## monoclinic La2Ru (C2/m, no. 12)
r²SCAN+rVV10 results
resistivity × MFP, worst axis: 40.1 ×10⁻¹⁶ Ω m²

## monoclinic Y6Ge2PTe3 (C2/m, no. 12)
r²SCAN+rVV10 results
resistivity × MFP, worst axis: 48.9 ×10⁻¹⁶ Ω m²

## trigonal Y2PdPt3In2 (P3m1, no. 156)
DFT-r2SCAN results
CIELAB lightness L*: 75
CIELAB red-green coordinate a*: 2
CIE 1976 b* coordinate: 5
colour coordinate C* (CIELAB): 5

## K4Mo2O6S2·3H2O (C2/c)
DFT-HSE06 results
calculated direct band gap: 4.41 eV
calculated band gap with SOC: 4.38 eV

## tetragonal VFeZn2 (I4/mmm, no. 139)
r²SCAN with spin–orbit coupling results
m_orb(V) for M ∥ c: -0.028 Bohr magnetons
m_orb(V) for M ∥ a: -0.025 Bohr magnetons

## triclinic C8H14O2N2 (P-1, no. 2)
r²SCAN+rVV10 results
E(VB) − E(VB−1): 0.29 eV

## monoclinic Cd5ZnS2Te4 (Cm, no. 8)
DFT-r2SCAN results
lattice parameter a: 22.81 angstrom
lattice constant b: 4.429 angstrom
unit-cell parameter c: 7.696 angstrom
crystal density: 5.447 g cm⁻³
mean nearest-neighbour (NN) spacing: 2.612 angstrom
lattice parameter β (conventional cell): 109.5 deg

## SnGeO4 (I41md)
DFT (LDA) results
formation enthalpy: -1.89 eV per atom

## monoclinic CaYCuTe3 (P2_1/m, no. 11)
r²SCAN+rVV10 results
electron effective mass: 0.40 m_e

## tetragonal Ag4Si (I-42m, no. 121)
r²SCAN+D3(BJ) results
average volume per atom: 17.6 A^3/atom

## trigonal SiBiTe3 (P-31m, no. 162)
rVV10 results
elastic stiffness coefficient c13: 13.71 GPa
elastic stiffness coefficient c33: 29.19 GPa
elastic stiffness coefficient c44: 9.56 GPa
isotropic Poisson ratio (VRH): 0.290

## La3Ag2Ga (P4/mmm)
DFT-r2SCAN results
4s-projected electron count per Ga site in the occupied bands: 1.2
barycentre of the filled part of the Ga 4s band referenced to the Fermi energy: -5.96 eV
4p-projected electron count per Ga site in the occupied bands: 2.0
barycentre of the filled part of the Ga 4p band referenced to the Fermi energy: -1.45 eV

## orthorhombic Fe3Al2Si4 (Cmcm, no. 63)
DFT-r2SCAN results
percentage change in lattice constant a for a volume change of 1%: 0.26
percentage b-axis strain at 1% volumetric strain: 0.36
% change in c per 1% change in cell volume: 0.37

## Mg2FeIr5B2 (P4/mbm)
DFT-r2SCAN results
total magnetic moment per atom: 0.00 μB/atom

## L21 Pd2TiIn
r²SCANh results
μ_spin(Ti): 0.51 Bohr magnetons

## tetragonal CrCo2Ni (P4/mmm, no. 123)
DFT-r2SCAN results
modulus of the cobalt nuclear quadrupole coupling e²Qq/h: 14.3 MHz
Co NQR frequency ν_NQR (highest line): 3.04 MHz
EFG Vzz (Ni): -2.45 ×10²¹ V/m²
ηQ(Ni): 0.00
modulus of the nickel nuclear quadrupole coupling e²Qq/h: 9.61 MHz
Ni NQR frequency ν_NQR (highest line): 4.81 MHz

## orthorhombic Fe5O4F8 (Cmmm, no. 65)
r²SCAN+U results
modulus of elasticity in shear: 47.7 GPa
E-modulus: 125 GPa
lateral contraction ratio ν: 0.31
crystal density: 4.28 g cm⁻³
bulk modulus of elasticity: 106 GPa
universal anisotropy: 1.9

## tetragonal ZrSnTe (P4/nmm, no. 129), p-type transport
r²SCAN with spin–orbit coupling results
remark: The undoped crystal's own electrons and holes change the coefficient by 10 μV/K or more up to 10²⁰ per cm³ at 300 K, up to 10²¹ at 600 K and up to 10²¹ at 900 K, and the second set's often at heavier doping and lower temperature too. Those values hang on the overlap, and on giving electrons and holes the same relaxation time. r2SCAN can close a real gap. HSE06 gives these bands no gap
highest power factor normalised by the relaxation time at 300 K: 34 ×10¹⁰ W/(m K² s)
highest power factor normalised by the relaxation time at 900 K: 39 ×10¹⁰ W/(m K² s)

## trigonal Ni2Cu (P-3m1, no. 164), (0001)-plane biaxial strain: +0.75%
revTPSS results
N(E) within ~0.2 eV of EF: 1.244 states/eV per atom
mean Fermi velocity ⟨vF⟩: 2.669 10⁵ m/s
spin polarization near the Fermi level: -69.22 %
highest spin magnetic moment among all atomic sites: 0.494 Bohr magnetons
strain energy: 1.172 meV atom⁻¹
avg. in-plane stress (+ = tension): 3.241 GPa

## trigonal Ge3Te2Se (P3m1, no. 156), p-type transport
HSE06 with spin–orbit coupling results
Seebeck coefficient at 600 K and a carrier concentration of 1e+18 cm⁻³: 484 μV K⁻¹
Seebeck coefficient at 600 K and a carrier concentration of 1e+19 cm⁻³: 347 μV K⁻¹
Seebeck coefficient at 600 K and a carrier concentration of 1e+20 cm⁻³: 166 μV K⁻¹
Seebeck coefficient at 600 K and a carrier concentration of 1e+21 cm⁻³: 72 μV K⁻¹

## rhombohedral B6Si (R-3m, no. 166)
DFT-r2SCAN results
remark: without LO-TO splitting
maximum zone-center phonon frequency (no LO-TO splitting): 985 1/cm

## CsGaBiH (P3m1)
r²SCAN+rVV10 results
formation enthalpy: -0.36 eV per atom

## orthorhombic RuO2 (Pbcn, no. 60)
DFT-r2SCAN results
EFG Vzz (Ru): -6.03 ×10²¹ V/m²
ηQ(Ru): 0.42
modulus of the ruthenium nuclear quadrupole coupling e²Qq/h: 67.1 MHz
Ru NQR frequency ν_NQR (highest line): 19.5 MHz
EFG Vzz (O): -4.60 ×10²¹ V/m²
ηQ(O): 0.62

## monoclinic Y2MgPdO6 (P2_1/c, no. 14), mobile electrons
r²SCAN with spin–orbit coupling results
Seebeck coefficient at 900 K and a carrier concentration of 1e+18 cm⁻³: -816 μV K⁻¹
Seebeck coefficient at 900 K and a carrier concentration of 1e+19 cm⁻³: -618 μV K⁻¹
Seebeck coefficient at 900 K and a carrier concentration of 1e+20 cm⁻³: -419 μV K⁻¹
Seebeck coefficient at 900 K and a carrier concentration of 1e+21 cm⁻³: -222 μV K⁻¹

## hexagonal CsC6 (P6/mmm, no. 191)
DFT-r2SCAN results
total magnetic moment per atom: 0.00 μB/atom

## CaNiPt3O8 (R-3m), at 300 K
r²SCAN+U results
lattice thermal conductivity along the a axis within a single 100 nm grain: 15 W m-1 K-1
intragrain lattice thermal conductivity along b for a grain size of 100 nm: 15 W m-1 K-1
c-axis lattice thermal conductivity of a single 100 nm grain: 2.3 W m-1 K-1

## In2AlN3 (P-3m1), -0.8% biaxial strain in the (0001) plane
CHGNet 0.3.0 (machine-learned potential) results
average volume per atom: 11.4 A^3/atom

## monoclinic C4H6CuO6 (P2_1/c, no. 14)
DFT-HSE06 results
calculated direct band gap: 4.46 eV

## tetragonal Cd2SbBr (I-42d, no. 122)
DFT-HSE06 results
calculated direct band gap: 1.26 eV

## monoclinic KNdP4O12 (P2_1, no. 4)
DFT-r2SCAN results
strongest infrared line wavenumber: 898 1/cm
highest infrared intensity among the vibrational modes: 1450 km/mol
total infrared absorption intensity: 13310 km/mol
highest polar LO phonon frequency: 1330 1/cm

## SrFeN3 (Cmcm)
DFT-r2SCAN results
formation enthalpy: -0.50 eV per atom

## layered LiCoO2 (R-3m, no. 166), after r2SCAN+U structural relaxation
HISS results
calculated energy band gap: 5.36 eV